Computed values

compound & space group & functional & result \\
\hline
triiron tetraselenide (Fe$_3$Se$_4$) & #12 & r2SCAN meta-GGA & bare intraband plasma frequency ħω_p 2.61 eV; lowest principal unscreened plasma frequency 0.26 eV; lowest bulk plasmon energy 19.92 eV; α$_s$ (opaque sample) 55 %; light transmittance τ$_v$ of a 10 nm layer 39 %; width of the energy range where the principal components of Re ε differ in sign 0.00 eV \\
Sr$_2$Cu$_4$Ga$_3$Ge & #115 & r2SCAN meta-GGA & bare intraband plasma frequency ħω_p 5.01 eV; lowest principal unscreened plasma frequency 2.77 eV; lowest bulk plasmon energy 12.89 eV; Q$_{LSP}$ (−ε′/ε″) at 633 nm 1.1; α$_s$ (opaque sample) 30 %; light transmittance τ$_v$ of a 10 nm layer 34 % \\